When rhombohedral Pu<sub>3</sub>PaRb<sub>4</sub>S<sub>8</sub> (R-3m, #166) is calculated with r2SCAN+rVV10, the site-resolved magnetic moment (Pa) is 1.02 μ_B and the site-resolved magnetic moment (Pu) is 4.93 μ_B.
We ran DFT-r2SCAN on MnRh3Zn3 (R-3m) and found that its site-resolved magnetic moment (Mn) is 3.94 μ_B and its site-resolved magnetic moment (Rh) is 0.06 μ_B.
When Hf4Mn2In5 (P2/m) is calculated with DFT-r2SCAN, the site-resolved magnetic moment (Mn) is 2.83 μ_B.
When Cs2LiNpI6 (R-3m, No. 166) is calculated with r2SCAN+U, the site-resolved magnetic moment (Np) is 3.85 μ_B.
We ran r2SCAN+rVV10 on triclinic C<sub>8</sub>H<sub>10</sub>FeN<sub>4</sub>O<sub>6</sub>S<sub>2</sub> (P-1, #2) and found that its site-resolved magnetic moment (Fe) is 3.39 μ_B.
We ran r2SCAN+rVV10 on triclinic PuH<sub>2</sub>Cl<sub>8</sub> (P-1, #2) and found that its site-resolved magnetic moment (Pu) is 2.76 μ_B.
We ran DFT-r2SCAN on cubic Ra<sub>2</sub>PtCmO<sub>6</sub> (Fm-3m, #225) and found that its site-resolved magnetic moment (Pt) is -0.19 μ_B, its Cm magnetic moment is 6.04 μ_B and its site-resolved magnetic moment (O) is -0.06 μ_B.
We ran DFT-r2SCAN on MgNi2Pd8 (P-1) and found that its site-resolved magnetic moment (Ni) is 1.16 μ_B.
We ran r2SCAN+U on tetragonal NiLaSrO<sub>4</sub> (I4mm, #107) and found that its site-resolved magnetic moment (Ni) is 1.19 μ_B.
When trigonal GaInNiF<sub>6</sub> (P312, #149) is calculated with r2SCAN+U, the site-resolved magnetic moment (Ni) is 1.75 μ_B.
When rhombohedral Co<sub>15</sub>V<sub>2</sub>Y<sub>2</sub> (R-3m, #166) is calculated with DFT-r2SCAN, the site-resolved magnetic moment (Y) is -0.24 μ_B and the site-resolved magnetic moment (V) is -0.39 μ_B.
We ran DFT-r2SCAN on monoclinic ZnRh<sub>2</sub>Ni<sub>2</sub> (C2/m, #12) and found that its site-resolved magnetic moment (Ni) is 0.79 μ_B and its site-resolved magnetic moment (Rh) is 0.53 μ_B.
When rhombohedral BiCmTe<sub>3</sub> (R3m, #160) is calculated with r2SCAN+rVV10, the Cm magnetic moment is 6.83 μ_B.
When monoclinic Mn<sub>3</sub>Cu<sub>2</sub>CsTe<sub>6</sub> (C2/m, #12) is calculated with r2SCAN+rVV10, the site-resolved magnetic moment (Cu) is -0.05 μ_B.
When orthorhombic MnV<sub>2</sub> (Cmcm, #63) is calculated with DFT-r2SCAN, the site-resolved magnetic moment (Mn) is -1.83 μ_B.
We ran r2SCAN+U on CrH2P3O10 (P21/c) and found that its site-resolved magnetic moment (Cr) is 2.42 μ_B.